First-principles data

With r2SCAN, we obtain for Sc2Mn2Si2C (space group I4/mmm) an energy above hull of 53 meV/atom, a cohesive energy of 5.06 eV/atom, a states at Fermi level of 0.52 per eV per atom, an unenhanced Sommerfeld coefficient of 8.54 mJ/(mol K²) and a density of 4.25 g/cm³.

Calculations on InGa3Al2As6 (indium gallium aluminum arsenide) (space group #25) with PET-OMAD-S (machine-learned potential) yield a lowest optical phonon at the zone centre (negative if imaginary) of 44.64 cm⁻¹, a mean linear thermal expansion coefficient at 300 K of 4.739 10⁻⁶/K, a mean Grüneisen parameter at 300 K of 0.548, a heat capacity at constant pressure at 300 K of 277.2 J/(mol K) and an entropy at 298.15 K of 402.0 J/(mol K).

With r²SCAN+rVV10, we obtain for Ni2SnTe3 (nickel tin telluride) (space group #164) an energy above hull of 45 meV/atom, a cohesive energy of 3.69 eV/atom, a states at Fermi level of 0.60 per eV per atom, an unenhanced Sommerfeld coefficient of 8.52 mJ/(mol K²), a density of 7.67 g/cm³ and a formation energy with spin-orbit coupling of -0.220 eV/atom.

Calculations on MnPt5Sb (manganese platinum antimonide) (space group #123) with r2SCAN yield an energy above hull of 0.0 meV/atom, a cohesive energy of 5.34 eV/atom, a states at Fermi level of 0.42 per eV per atom, an unenhanced Sommerfeld coefficient of 6.86 mJ/(mol K²), a density of 16.21 g/cm³ and a formation energy with spin-orbit coupling of -0.415 eV/atom.

Calculations on the Fe-Co compound Fe5Co3 (space group #47) with r2SCAN yield an energy above hull of 0.0 meV/atom, a cohesive energy of 4.87 eV/atom, a states at Fermi level of 0.29 per eV per atom, an unenhanced Sommerfeld coefficient of 5.44 mJ/(mol K²) and a density of 8.29 g/cm³.

With r2SCAN, we obtain for the Zr-Mo-Co compound Zr2MoCo (space group #123) an energy above hull of 92 meV/atom, a cohesive energy of 5.55 eV/atom, a states at Fermi level of 0.78 per eV per atom, an unenhanced Sommerfeld coefficient of 7.32 mJ/(mol K²) and a density of 7.97 g/cm³.

With r2SCAN, we obtain for Ga2Ba2Ge2As (space group #12) an energy above hull of 109 meV/atom, a cohesive energy of 3.55 eV/atom, a states at Fermi level of 0.34 per eV per atom, an unenhanced Sommerfeld coefficient of 5.60 mJ/(mol K²) and a density of 5.54 g/cm³.

With r2SCAN, we obtain for Sc3Zr3MnSb2 (scandium zirconium manganese antimonide) (space group #189) an energy above hull of 43 meV/atom, a cohesive energy of 4.73 eV/atom, a states at Fermi level of 0.90 per eV per atom, an unenhanced Sommerfeld coefficient of 19.08 mJ/(mol K²), a density of 5.79 g/cm³ and a formation energy with spin-orbit coupling of -0.566 eV/atom.

Calculations on Fe4Ti3Si (space group Im-3m) with PBEsol+DMFT yield an electronic heat capacity coefficient γ of 3.128 mJ/(mol K²).

Calculations on the Y-Au-Zn compound Y5Au4Zn (space group #123) with r2SCAN yield an energy above hull of 30 meV/atom, a cohesive energy of 4.39 eV/atom, a states at Fermi level of 0.54 per eV per atom, an unenhanced Sommerfeld coefficient of 12.8 mJ/(mol K²), a density of 9.39 g/cm³ and a formation energy with spin-orbit coupling of -0.836 eV/atom.

With PBEsol+DMFT, we obtain for the Ru-Co compound Ru3Co (space group #44) an electronic heat capacity coefficient γ of 15.592 mJ/(mol K²).

Calculations on Ti2Br3ClI2 (space group #6) with PBEsol+DMFT (remark: doubtful: the cells may differ in a second way, such as a distortion that only some of them made, so their differences needn't come from the stated change) yield an electronic heat capacity coefficient γ of 44.064 mJ/(mol K²).

With r2SCAN, we obtain for the Sc-Ni-Au compound Sc4Ni3Au (space group #166) an energy above hull of 25 meV/atom, a cohesive energy of 4.73 eV/atom, a states at Fermi level of 0.64 per eV per atom, an unenhanced Sommerfeld coefficient of 12.08 mJ/(mol K²), a density of 6.91 g/cm³ and a formation energy with spin-orbit coupling of -0.554 eV/atom.

With r2SCAN, we obtain for YBS3 (space group #14) a vibrational entropy (50 K) of 9.5 J/(mol K), a vibrational entropy (100 K) of 35.5 J/(mol K), a vibrational entropy (200 K) of 85.0 J/(mol K), a vibrational entropy (298 K) of 123.0 J/(mol K), a vibrational entropy (600 K) of 199.5 J/(mol K) and a vibrational entropy (1000 K) of 261.0 J/(mol K).

Calculations on Y5P4O (space group #79) with r2SCAN yield an energy above hull of 80 meV/atom, a cohesive energy of 5.76 eV/atom, a states at Fermi level of 0.19 per eV per atom, an unenhanced Sommerfeld coefficient of 4.4 mJ/(mol K²) and a density of 4.53 g/cm³.

Calculations on L12 Rh3Hf with r2SCAN yield a vibrational entropy (50 K) of 10.8 J/(mol K), a vibrational entropy (100 K) of 44.4 J/(mol K), a vibrational entropy (200 K) of 100.0 J/(mol K), a vibrational entropy (298 K) of 137.2 J/(mol K), a vibrational entropy (600 K) of 205.2 J/(mol K) and a vibrational entropy (1000 K) of 255.6 J/(mol K).

With PBEsol, we obtain for InAl3N4 (indium aluminum nitride) (space group #6) a lowest optical phonon at the zone centre (negative if imaginary) of 130.6 cm⁻¹, a mean linear thermal expansion coefficient at 300 K of 3.492 10⁻⁶/K, a mean Grüneisen parameter at 300 K of 0.808, a heat capacity at constant pressure at 300 K of 132.56 J/(mol K) and an entropy at 298.15 K of 106.08 J/(mol K).

Calculations on MgLa2SiO6 (space group #148) with r2SCAN yield a vibrational entropy (50 K) of 11 J/(mol K), a vibrational entropy (100 K) of 43 J/(mol K), a vibrational entropy (200 K) of 117 J/(mol K), a vibrational entropy (298 K) of 182 J/(mol K), a vibrational entropy (600 K) of 330 J/(mol K) and a vibrational entropy (1000 K) of 451 J/(mol K).

Calculations on TiTaFeCo (space group F-43m) (-2% biaxial strain in the (001) plane) with PBEsol+DMFT yield an electronic heat capacity coefficient γ of 19.976 mJ/(mol K²).

Calculations on BaRuP (barium ruthenium phosphide) (space group #129) with PBEsol+DMFT yield an electronic heat capacity coefficient γ of 4.875 mJ/(mol K²).

With PBEsol+DMFT, we obtain for the Hf-Zr-Pd compound HfZrPd2 (space group #47) (at the lattice parameters of HfZrAu2) an electronic heat capacity coefficient γ of 9.084 mJ/(mol K²).

With r²SCAN+rVV10, we obtain for melt-quenched amorphous B2O3-Y2O3-SiO2 (26.1 mol% SiO2 and 14.8 mol% Y2O3, balance B2O3) (remark: a learned potential made the glass) a vibrational entropy at 300 K of 1.70 k_B per atom and a zero-point energy of 115 meV/atom.

Calculations on the Ca-Ni-Rh-Ga compound Ca2NiRhGa (space group #44) with r2SCAN yield an energy above hull of 3 meV/atom, a cohesive energy of 3.92 eV/atom, a states at Fermi level of 0.50 per eV per atom, an unenhanced Sommerfeld coefficient of 5.85 mJ/(mol K²) and a density of 5.25 g/cm³.

Calculations on the Sr-Pd-Pt compound SrPd2Pt3 (space group #191) with r2SCAN yield an energy above hull of 0.0 meV/atom, a cohesive energy of 5.07 eV/atom, a states at Fermi level of 0.59 per eV per atom, an unenhanced Sommerfeld coefficient of 8.34 mJ/(mol K²), a density of 13.24 g/cm³ and a formation energy with spin-orbit coupling of -0.552 eV/atom.

With r2SCAN, we obtain for Y4Pd12P (yttrium palladium phosphide) (space group #229) an energy above hull of 0.0 meV/atom, a cohesive energy of 4.99 eV/atom, a states at Fermi level of 0.20 per eV per atom, an unenhanced Sommerfeld coefficient of 8.0 mJ/(mol K²) and a density of 9.47 g/cm³.

With PBEsol+DMFT, we obtain for L12 Ni3Ge (pressure: 9 GPa) an electronic heat capacity coefficient γ of 7.160 mJ/(mol K²).

With r²SCAN, harmonic, we obtain for ZrN (space group P63/mmc) a vibrational entropy at 298 K by r2SCAN of 35.4 J/(mol K), a highest phonon at Γ without the LO shift by r2SCAN of 582 cm⁻¹, a most imaginary phonon (negative, or 0 if there is none) by r2SCAN of 0 cm⁻¹, a lowest optical phonon at Γ (negative if imaginary) by r2SCAN of 107 cm⁻¹, a mean phonon frequency by r2SCAN of 355 cm⁻¹ and a zero-point energy by r2SCAN of 66.0 meV per atom. In the lab, ZrN (Fm-3m) shows a standard entropy of 9.23 cal/(mol K) (298 K).

With r2SCAN, we obtain for the Mn-Ru-Ga compound MnRu4Ga3 (space group #139) an energy above hull of 0.0 meV/atom, a cohesive energy of 4.95 eV/atom, a states at Fermi level of 0.70 per eV per atom, an unenhanced Sommerfeld coefficient of 13.20 mJ/(mol K²) and a density of 10.38 g/cm³.

Calculations on Co5RhO8 (cobalt rhodium oxide) (space group #166) with r²SCAN+U yield an isochoric heat capacity (50 K) of 18 J/(mol K), an isochoric heat capacity (100 K) of 70 J/(mol K), an isochoric heat capacity (200 K) of 176 J/(mol K), an isochoric heat capacity (298 K) of 245 J/(mol K), an isochoric heat capacity (600 K) of 316 J/(mol K) and an isochoric heat capacity (1000 K) of 337 J/(mol K).

With r2SCAN, we obtain for Mg2Au5Ge (space group Cmmm) an energy above hull of 93 meV/atom, a cohesive energy of 3.34 eV/atom, a states at Fermi level of 0.26 per eV per atom, an unenhanced Sommerfeld coefficient of 4.88 mJ/(mol K²), a density of 13.16 g/cm³ and a formation energy with spin-orbit coupling of -0.296 eV/atom.

With PBEsol+DMFT, we obtain for Ti4Pt2Si3Ge (space group Amm2) an electronic heat capacity coefficient γ of 19.44 mJ/(mol K²).

With r²SCAN+rVV10, we obtain for the Sr-In-Bi compound Sr5In2Bi6 (space group #55) an energy above hull of 0.0 meV/atom, a cohesive energy of 3.19 eV/atom, a states at Fermi level of 0.16 per eV per atom, an unenhanced Sommerfeld coefficient of 5.1 mJ/(mol K²), a density of 6.94 g/cm³ and a formation energy with spin-orbit coupling of -0.858 eV/atom.